Computed values

hybrid DFT (HSE06) run on GeTe3 in Pmm2, No. 25 finished: computed band gap = 0.0 eV
DFT (r2SCAN) run on Y4Ga2Al in R-3m, on the lattice of Ca4Ga2Al finished: computed band gap = 0.0 eV
HSEsol run on Rb2AgVS4 in Fddd, No. 70 finished: computed band gap = 2.4 eV
hybrid DFT (HSE06) run on AcGaF6 in R-3m, No. 166, at 12 GPa finished: computed band gap = 9.2 eV